Simulation summary

Task: estimate the HSE result for CaLa2Se4 (I-42d).
Answer: net magnetic moment 0.00 μB per formula unit

Q: What does r²SCAN give for monoclinic NaHgSe (C2/m)?
A: The magnetic moment is 0.00 μB per formula unit.

Task: estimate the r2SCAN+U result for KV(SO4)2 (R-3) (remark: the magnetic order is undecided).
Answer: total magnetic moment per formula unit 2.00 μB

Task: estimate the r²SCAN result for NaInS2 (I-42d).
Answer: magnetic moment 0.00 μB/formula unit

Task: estimate the GGA-PBE result for rhombohedral Ba$_{2}$CoB$_{6}$O$_{12}$ (R$\bar{3}$).
Answer: magnetic moment per formula unit 3.00 μB

Q: What does r²SCAN give for NiIr2 (Immm)?
A: The total spin moment per formula unit is 0.00 μB.

Task: estimate the GGA-PBE result for tetragonal Pb$_{2}$TiNbO$_{6}$ (P4/mmm).
Answer: net moment 0.10 μB/formula unit

Task: estimate the r²SCAN result for orthorhombic Na$_{2}$GeO$_{3}$ (sodium metagermanate) (Cmc2$_{1}$).
Answer: magnetic moment per formula unit 0.00 μB

Task: estimate the rev-vdW-DF2 result for trigonal WVSeTe$_{3}$ (P3m1) (remark: another spin order may be lower).
Answer: net moment per formula unit 0.86 μB

Task: estimate the HSE result for tetragonal FeIr$_{4}$Cd$_{3}$ (P4/mmm) (remark: another spin order may be lower).
Answer: magnetic moment 4.54 μB per formula unit

Task: estimate the r²SCAN result for orthorhombic Mg$_{2}$Zn$_{3}$SeS$_{4}$ (Cmc2$_{1}$).
Answer: net moment m per formula unit 0.00 μB

Task: estimate the r2SCAN+rVV10 result for monoclinic Rb$_{2}$NpBr$_{4}$Cl$_{2}$ (C2/m).
Answer: total magnetic moment 3.00 μB per formula unit